{"formula": "InVI4 (indium vanadium iodide)", "sg": "No. 12", "xc": "r2SCAN+U+rVV10", "plasma frequency ω_p [eV]": 1.25, "root-mean-square Fermi velocity [×10⁵ m/s]": 3.09, "resistivity–mean free path product (ρλ) [×10⁻¹⁶ Ω m²]": 99.7, "plasma frequency along the direction where it is lowest [eV]": 0.41, "Drude plasma energy (maximum over directions) [eV]": 1.60, "figure of merit ρλ along the optimal transport axis [×10⁻¹⁶ Ω m²]": 61.8}
{"formula": "magnetoplumbite (lead hexaferrite)", "xc": "HSE06", "enthalpy of formation [eV atom⁻¹]": -1.70}
{"formula": "Ta-W compound TaW2", "sg": "No. 69", "xc": "r²SCAN", "reflectivity (450 nm) [%]": 51, "reflectivity (550 nm) [%]": 54, "reflectivity (633 nm) [%]": 58, "reflectivity (650 nm) [%]": 59}
{"formula": "La6SnS5 (lanthanum tin sulfide)", "sg": "No. 12", "xc": "r2SCAN+rVV10", "modulus of rigidity [GPa]": 41.8, "Young's modulus of elasticity [GPa]": 106, "Poisson's ratio (μ)": 0.27, "D_calc [g/cm3]": 5.71, "B [GPa]": 77.1, "universal anisotropy index A^U": 1.8}
{"formula": "Y3ScBiTe3 (yttrium scandium bismuth telluride)", "sg": "No. 38", "xc": "LDA", "computed energy band gap [eV]": 0.00}
{"formula": "Ta-Rh-Ir compound Ta4Rh5Ir", "sg": "No. 2", "xc": "r²SCAN", "unscreened intraband plasma energy [eV]": 3.34, "lowest principal unscreened plasma frequency [eV]": 2.99, "solar absorptance at zero transmittance [%]": 40, "luminous transmittance T_lum for a 10 nm thin film [%]": 15, "spectral extent of optical hyperbolicity [eV]": 0.00, "mean imaginary part of the interband dielectric function from 800 to 2500 nm": 48}
{"formula": "Cu3O2(SO4)", "sg": "No. 4", "xc": "r²SCAN", "minimum sulfur–oxygen bond distance d_min [Å]": 1.46, "minimum copper–oxygen bond distance d_min [Å]": 1.87}
{"formula": "Hg2GeSiAs4", "sg": "I-4", "case": "holes", "xc": "r2SCAN + SOC", "remark": "The undoped crystal's own electrons and holes change the coefficient by 10 μV/K or more up to 10¹⁹ per cm³ at 300 K, up to 10¹⁹ at 600 K and up to 10²⁰ at 900 K, and the second set's often at heavier doping and lower temperature too. Those values, of which some even have their sign reversed, hang on the gap, and on giving electrons and holes the same relaxation time. r2SCAN usually makes a gap too narrow", "S at carrier concentration 1e+18 cm⁻³ and T = 300 K [μV K⁻¹]": 26, "S at carrier concentration 1e+19 cm⁻³ and T = 300 K [μV K⁻¹]": 173, "S at carrier concentration 1e+20 cm⁻³ and T = 300 K [μV K⁻¹]": 90, "S at carrier concentration 1e+21 cm⁻³ and T = 300 K [μV K⁻¹]": 40}
{"formula": "Mg2Co12Ni8GaB6", "sg": "No. 225", "xc": "r²SCAN", "total magnetic moment per atom [μB/atom]": 0.69}
{"formula": "Cr2Pd6Pt", "sg": "Fmmm", "xc": "r²SCAN", "mean atomic volume [Å^3/atom]": 14.7}
{"formula": "AlNbO4 (aluminum niobate)", "sg": "No. 12", "xc": "r²SCAN", "modulus of rigidity [GPa]": 73.8, "Young's modulus of elasticity [GPa]": 196, "Poisson's ratio (μ)": 0.33, "D_calc [g/cm3]": 4.32, "B [GPa]": 193, "universal anisotropy index A^U": 0.27}
{"formula": "KLiO (potassium lithium oxide)", "sg": "No. 64", "xc": "r2SCAN shifted to the HSE06 gap", "refractive index in the long-wavelength limit": 1.66, "electronic contribution to the dielectric constant": 2.76, "real refractive index (589 nm)": 1.69, "Δn(λ → ∞)": 0.121, "birefringence (λ = 589 nm)": 0.135, "ν_d": 30}
{"formula": "K2AgPS4", "sg": "No. 2", "xc": "r2SCAN+rVV10", "hull distance [meV atom⁻¹]": 9, "energy of cohesion [eV atom⁻¹]": 3.49, "D_calc [g/cm3]": 2.88}
{"formula": "Sr2BiGeS5", "sg": "No. 36", "xc": "r2SCAN+rVV10", "minimum germanium–sulfur bond distance d_min [Å]": 2.25, "minimum bismuth–sulfur bond distance d_min [Å]": 2.58, "minimum strontium–sulfur bond distance d_min [Å]": 3.04}
{"formula": "Ga7P3As3Sb", "sg": "No. 8", "xc": "HISS", "computed widest band gap in the vicinity of the Fermi level [eV]": 0.882, "computed energy of the lowest unoccupied state relative to the highest occupied state [eV]": 0.882}
{"formula": "SrCr(PO4)2", "sg": "No. 2", "xc": "HSE06", "computed lowest direct bandgap [eV]": 1.79}
{"formula": "Zr-Fe-Rh compound Zr3FeRh2", "sg": "No. 123", "xc": "r²SCAN", "worst-axis ρ_0λ [×10⁻¹⁶ Ω m²]": 15.2, "spin polarization of the current [%]": 32}
{"formula": "K2CdSiO4", "sg": "No. 29", "xc": "r²SCAN", "effective mass of electrons [m0]": 0.48}
{"formula": "(210) CrHfSbO6 surface", "sg": "No. 102", "xc": "r2SCAN+U", "remark": "may be polar", "surface energy γ [J/m2]": 1.72}
{"formula": "LiGaSi2O6", "sg": "C2/c", "case": "Li vacancy", "xc": "r2SCAN with HSE06 band edges", "remark": "further charges may be stable; The perfect crystal gains by a distortion that a defect or a carrier set off in another calculation, so it is probably unstable at 0 K, and these numbers are for the undistorted form", "number of unpaired electrons per defect of charge 0": 1, "number of unpaired electrons per defect of charge -1": 0.00}
{"formula": "Ca-Ir-Pt-Ga compound Ca2IrPt3Ga4", "sg": "No. 115", "xc": "r²SCAN", "imaginary dielectric function ε_2 (interband only) at 3 eV": 7.9, "imaginary dielectric function ε_2 (interband only) at 5 eV": 5.6}
{"formula": "Mg3CdSe4 (magnesium cadmium selenide)", "sg": "No. 115", "xc": "r2SCAN+D3(BJ)-ATM", "mean atomic volume [Å^3/atom]": 26.6}
{"formula": "zinc silicate-III", "case": "Zn interstitial (Zn_{i})", "xc": "HSE06", "remark": "further charges may be stable", "charge-state transition level (+2/+1) referenced to the VBM [eV]": 4.10, "charge-state transition level (+2/+1) under the CBM [eV]": 0.60}
{"formula": "VCrB4", "sg": "P6/mmm", "case": "(10-12) surface", "xc": "r²SCAN", "workfunction [eV]": 4.84}